Calculated properties

antifluorite dimagnesium germanide (Fm-3m, No. 225), temperature: 300 K by DFT-r2SCAN => cubic forces at classical thermal displacements percent of harmonic 20, four phonon percent of heat carrying phonons scattering 8, tunnelling percent of conductivity 2
PdSnSe3 (C2/m, No. 12), temperature: 300 K by r²SCAN+rVV10 => cubic forces at classical thermal displacements percent of harmonic 18, four phonon percent of heat carrying phonons scattering 17, tunnelling percent of conductivity 1
half-Heusler TbNiSb (F-43m, No. 216), temperature: 300 K by DFT-r2SCAN => cubic forces at classical thermal displacements percent of harmonic 14, four phonon percent of heat carrying phonons scattering 8, tunnelling percent of conductivity 1
RbFe2Se3 (Cmcm, No. 63), temperature: 300 K by r²SCAN+rVV10 => cubic forces at classical thermal displacements percent of harmonic 21, four phonon percent of heat carrying phonons scattering 22, tunnelling percent of conductivity 8
LuBiO3 (Pnma, No. 62), temperature: 300 K by DFT-r2SCAN => cubic forces at classical thermal displacements percent of harmonic 17, four phonon percent of heat carrying phonons scattering 9, tunnelling percent of conductivity 7
Ca3Sn2O7 (Cmc21, No. 36), temperature: 300 K by DFT-r2SCAN => cubic forces at classical thermal displacements percent of harmonic 15, four phonon percent of heat carrying phonons scattering 9, tunnelling percent of conductivity 13
Al2TeSe4 (I4/m, No. 87), temperature: 300 K by r²SCAN+rVV10 => cubic forces at classical thermal displacements percent of harmonic 16, four phonon percent of heat carrying phonons scattering 7, tunnelling percent of conductivity 2
NaLi2LaP2 (P-3m1, No. 164), temperature: 600 K by DFT-r2SCAN => cubic forces at classical thermal displacements percent of harmonic 24, four phonon percent of heat carrying phonons scattering 12, tunnelling percent of conductivity 14
T′-Pr2CuO4 (I4/mmm), at 600 K by DFT-r2SCAN => cubic forces at classical thermal displacements percent of harmonic 23, four phonon percent of heat carrying phonons scattering 13, tunnelling percent of conductivity 12
Na2BaAl4Si4O16 (Iba2), at 300 K by DFT-r2SCAN => cubic forces at classical thermal displacements percent of harmonic 14, four phonon percent of heat carrying phonons scattering 15, tunnelling percent of conductivity 32
A-type lanthanum(III) oxide, temperature: 300 K by DFT-r2SCAN => cubic forces at classical thermal displacements percent of harmonic 15, four phonon percent of heat carrying phonons scattering 16, tunnelling percent of conductivity 7
filled skutterudite ThFe4P12, temperature: 600 K by DFT-r2SCAN => cubic forces at classical thermal displacements percent of harmonic 16